Simulation summary

Crystal, Space group, Method, Phonon free energy at 50 K [meV per atom], Phonon free energy at 100 K [meV per atom], Phonon free energy at 200 K [meV per atom], Phonon free energy at 298 K [meV per atom], Phonon free energy at 600 K [meV per atom], Phonon free energy at 1000 K [meV per atom]
double perovskite Ca2ScOsO6, -, r²SCAN, 64, 63, 55, 39, -47, -216
tetragonal ordered Fe3Ge0.5Si0.5, P4/mmm, r²SCAN, 39, 37, 23, -1, -116, -328
hexagonal CsLuS2, P63/mmc, r2SCAN+rVV10, 28, 23, 1, -32, -177, -428
paramelaconite (Cu4O3), -, r²SCAN, 57, 55, 41, 20, -83, -276
W3MoTe2Se6, P-6m2, r2SCAN+rVV10, 33, 30, 13, -15, -144, -373
tetragonal NaZnP, P4/nmm, r²SCAN, 32, 29, 12, -17, -146, -377
olivine-type NaTmGeO4, -, r²SCAN, 65, 63, 53, 35, -56, -231
hexagonal Ti6Si2B, P-62m, r²SCAN, 53, 52, 44, 27, -65, -244